Computed values

formula; space group; functional; remark; result
BeAg2SiTe4; I-42m; PET-OMAD-S (machine-learned potential); -; cell volume (Z = 2) 440.5 Å³
Fe2NiPt3; Cmmm; r2SCAN; -; "cell volume 164.2 Å³; number of formula units Z 2"
GaSc6InN8; C2/m; SevenNet-0 (machine-learned potential); -; "cell volume 367.6 Å³; number of atoms in the cell 32"
SnGeSc2Sb2S8; C222; PET-OMat-S (machine-learned potential); -; "cell volume 648.0 Å³; number of formula units Z 2"
Zn8(NH2)8ClF7; P1; r2SCAN; -; cell volume (40 atoms) 420.4 Å³
LaIr3AuB; P6/mmm; r2SCAN; -; "cell volume 197.9 Å³; number of formula units Z 2"
Mn6Cu3Ga; P4mm; r2SCAN; -; "cell volume 135.4 Å³; number of formula units Z 1"
CoAs2; Pnnm; optB88-vdW; -; "cell volume 96.73 Å³; number of atoms in the cell 6"
CsCO3; R-3c; HISS; -; "cell volume (hexagonal axes) 712.4 Å³; number of formula units Z 6; volume per atom 23.75 Å³"
Li4MnCo3O8; R-3m; CHGNet 0.3.0 (machine-learned potential); -; "cell volume (hexagonal axes, Z = 3) 404.6 Å³; volume per atom 8.430 Å³"
Sr2BiAlO5; Pc; r2SCAN; -; "cell volume 293.2 Å³; number of atoms in the cell 18"
Be5NbO6; C2/m; HSE06; -; "cell volume 188.9 Å³; number of atoms in the cell 24"
FeAg; P4/mmm; MACE-MPA-0 (machine-learned potential); -; cell volume (2 atoms) 30.11 Å³
Mg2STe; P-6m2; PBE; -; "cell volume 89.01 Å³; number of formula units Z 1"
NaLiBe2Sb2; P-3m1; PBEsol; -; "cell volume 116.4 Å³; number of atoms in the cell 6"
MnCo2Pd3Ni9; Cm; PBEsol; -; "cell volume 345.2 Å³; number of formula units Z 2; volume per atom 11.51 Å³"
Lu4IrCuZn2; R-3m; r2SCAN; -; "cell volume (hexagonal axes, Z = 3) 471.4 Å³; volume per atom 19.64 Å³"
Ag2HN; R3m; PBE; -; "cell volume (hexagonal axes) 165.2 Å³; number of atoms in the cell 12"
SnGe3C4; Pm; PET-OMAD-S (machine-learned potential); -; "cell volume 106.0 Å³; number of formula units Z 1"
NaO; C2/m; SevenNet-0+D3(BJ) (machine-learned potential); -; cell volume (8 atoms) 109.9 Å³
Cs2RbInO3; C2/m; r2SCAN+rVV10; -; "cell volume 658.8 Å³; number of formula units Z 4"
Ba2Pd2SeS3; P-1; r2SCAN; -; "cell volume 425.4 Å³; number of formula units Z 2"
Ca2Ir2In; Immm; r2SCAN; -; "cell volume 221.0 Å³; number of formula units Z 2; volume per atom 22.10 Å³"
Sr2(CN2)Cl2; C2/m; r2SCAN; -; cell volume (14 atoms) 296.8 Å³
HfN; P6_3/mmc; r2SCAN+rVV10; -; cell volume (Z = 2) 47.88 Å³
NbMoInC; P-3m1; PET-OMAD-S (machine-learned potential); -; cell volume (Z = 2) 119.4 Å³
Ag2TeF6; P-31m; r2SCAN; doubtful: it relaxed to a cell whose proportions differ from the given one's by over 8%; cell volume (9 atoms) 145.7 Å³
Al2CoCu2; I4/mmm; PBEsol; -; "cell volume 118.5 Å³; number of atoms in the cell 10"
MgAgBi; P4/nmm; WC; -; "cell volume 140.7 Å³; number of formula units Z 2"
Sb4Bi3Br3; C2/m; PBE; -; "cell volume 701.1 Å³; number of atoms in the cell 20"
LaAu2Si2; I4/mmm; MS0; -; "cell volume 190.8 Å³; number of formula units Z 2"
ZrGe2; Cmcm; PBEsol; -; "cell volume 212.7 Å³; number of atoms in the cell 12"